DFT results

## GeBi2SeTe3 (Imm2)
PBEsol results
unit cell volume: 443.5 Å³
number of atoms in the cell: 14

## Bi2Sb (C2/m)
r²SCAN+rVV10 results
unit cell volume (Z = 4): 408.0 Å³

## AlNi (R-3m)
PET-OMAD-S (machine-learned potential) results
unit-cell volume (hexagonal axes): 73.34 Å³
number of atoms in the cell: 6

## NbN (Fm-3m)
PBEsol results
unit cell volume: 83.95 Å³
number of atoms in the cell: 8

## CaGa4O7 (C2/c)
GFN1-xTB (tight binding) results
unit cell volume: 636.5 Å³
number of atoms in the cell: 48

## SiTe2 (I4/mcm)
HSE06 results
volume of the conventional unit cell: 310.7 Å³
number of atoms in the cell: 12

## Mg3Ga (Pm-3m)
r2SCAN results
unit cell volume: 80.31 Å³
number of atoms in the cell: 4
volume per atom: 20.08 Å³

## Ti3PtS8 (R-3m)
r²SCAN+D3(BJ) results
unit cell volume (hexagonal axes): 702.9 Å³
number of atoms in the cell: 36

## Ba2Sb2O7 (Imma)
PBEsol results
unit cell volume: 649.3 Å³
number of formula units Z: 4
volume per atom: 14.76 Å³

## Ba2PtGa (Amm2)
PBE results
volume of the unit cell (8 atoms): 264.8 Å³

## BaMgZn2Al2 (P-3m1)
PBEsol+D3(BJ) results
unit cell volume: 127.9 Å³
number of formula units Z: 1

## MgNiTe4 (P21/c)
PET-OMat-S (machine-learned potential) results
conventional cell volume (12 atoms): 310.5 Å³